DFT results

| Formula | Space group | Theory | Result |
|---|---|---|---|
| tetragonal AgCuCdGeS4 | I-4 | HSE06+D3 | magnetic moment per formula unit 0.00 μB |
| NaLiMnF4 | P4122 | PBE+U | total magnetic moment per formula unit 0.00 μB |